Simulation summary

Task: estimate the r2SCAN result for the hexagonal Ca6NiAs2 (10-10) surface (P-62m, no. 189) (slab thickness = 6.8 Å).
Answer: density of states within about 0.2 eV of the Fermi level 0.631 states/eV per atom

Q: What does HSE06 give for Ag2CuSbTe4 (I-42m)?
A: The density of states within about 0.2 eV of the Fermi level is 0.063 states/eV per atom.

Task: estimate the TASK result for tetragonal HfZrCu2 (P4mm, no. 99).
Answer: density of states within about 0.2 eV of the Fermi level 0.507 states/eV per atom and mean Fermi velocity 4.971 10⁵ m/s

Task: estimate the r2SCAN result for tetragonal Ta2Ag3 (I4/mmm, no. 139) (lattice parameters set to Ta2Cu3 values).
Answer: density of states within about 0.2 eV of the Fermi level 0.624 states/eV per atom

Q: What does MS2 give for trigonal TiAuZn (P-3m1, no. 164) (lattice parameters set to TiRhZn values)?
A: The density of states within about 0.2 eV of the Fermi level is 0.503 states/eV per atom.

Q: What does r2SCAN give for the rhombohedral Pd2AgCuIn (11-20) surface (R3m, no. 160) (slab thickness = 8.7 Å) (remark: doubtful: the cells may differ in a second way, such as a distortion that only some of them made, so their differences needn't come from the stated change)?
A: The density of states within about 0.2 eV of the Fermi level is 0.405 states/eV per atom.

Q: What does r2SCAN give for orthorhombic Ru5Ni3 (Cmmm, no. 65)?
A: The density of states within about 0.2 eV of the Fermi level is 1.213 states/eV per atom.

Task: estimate the HSE12 result for TiZr2C2 (Immm) (+2% biaxial strain in the (001) plane).
Answer: density of states within about 0.2 eV of the Fermi level 0.359 states/eV per atom, energy relative to the unstrained cell 15.22 meV/atom and mean in-plane stress, positive in tension 8.247 GPa

Task: estimate the AM05 result for hexagonal W2GaC (P63/mmc, no. 194).
Answer: density of states within about 0.2 eV of the Fermi level 0.520 states/eV per atom

Task: estimate the r2SCAN result for hexagonal CoAl5 (P-62m, no. 189).
Answer: density of states within about 0.2 eV of the Fermi level 0.651 states/eV per atom

Q: What does r2SCAN give for U2Rh2In (P4/mbm)?
A: The density of states within about 0.2 eV of the Fermi level is 1.172 states/eV per atom, the spin polarisation near the Fermi level is 51.50 % and the largest spin moment on one atom is 2.009 μB.

Q: What does r²SCAN+SOC give for TiAu2Ga (P63/mmc)?
A: The density of states within about 0.2 eV of the Fermi level is 0.714 states/eV per atom.

Q: What does r2SCAN give for the trigonal ScRu3Sn2 (10-10) surface (P-3m1, no. 164) (slab thickness = 7.8 Å)?
A: The density of states within about 0.2 eV of the Fermi level is 0.674 states/eV per atom.

Task: estimate the LDA result for hexagonal GaTe.
Answer: density of states within about 0.2 eV of the Fermi level 0.017 states/eV per atom

Task: estimate the r2SCAN result for the tetragonal SrHfPd2 (110) surface (P4/mmm, no. 123) (slab thickness = 4.8 Å).
Answer: density of states within about 0.2 eV of the Fermi level 0.665 states/eV per atom

Q: What does PBEsol give for trigonal Nb2Ti4Mo3 (P-3m1, no. 164)?
A: The density of states within about 0.2 eV of the Fermi level is 1.515 states/eV per atom.

Q: What does vdW-DF2 give for tetragonal Pd8Te (I4/mmm, no. 139) (ε_[001] = +1%, uniaxial)?
A: The density of states within about 0.2 eV of the Fermi level is 1.026 states/eV per atom.

Q: What does PBEsol+SOC give for tetragonal CaRu2P2 (I4/mmm, no. 139) (lattice parameters set to CaCo2P2 values)?
A: The density of states within about 0.2 eV of the Fermi level is 0.360 states/eV per atom.

Q: What does optB88-vdW give for Cu3AsSe4 (I-42m) (+3% shear strain between [110] and [001])?
A: The density of states within about 0.2 eV of the Fermi level is 0.321 states/eV per atom.

Q: What does r2SCAN give for orthorhombic NbRh5 (Cmmm, no. 65) (+2.4% isotropic strain within the (001) plane)?
A: The density of states within about 0.2 eV of the Fermi level is 0.828 states/eV per atom, the energy relative to the unstrained cell is 21.05 meV/atom and the mean in-plane stress, positive in tension is 9.248 GPa.

Task: estimate the r2SCAN result for tetragonal Cs2NaNbOCl5 (I4mm, no. 107) (remark: doubtful: the average over energy may be far from the value at the Fermi level itself, and can even change the other way).
Answer: density of states within about 0.2 eV of the Fermi level 0.494 states/eV per atom

Task: estimate the LDA result for tetragonal Sr2BiI (P4/mmm, no. 123) (lattice parameters set to Ca2BiI values).
Answer: density of states within about 0.2 eV of the Fermi level 0.163 states/eV per atom and mean Fermi velocity 3.887 10⁵ m/s

Task: estimate the HSE03 result for tetragonal Nb2TaMo2 (I4/mmm, no. 139).
Answer: density of states within about 0.2 eV of the Fermi level 0.748 states/eV per atom

Q: What does MS-PBEl give for tetragonal Ba2LiAg3In4 (P-4m2, no. 115)?
A: The density of states within about 0.2 eV of the Fermi level is 0.691 states/eV per atom.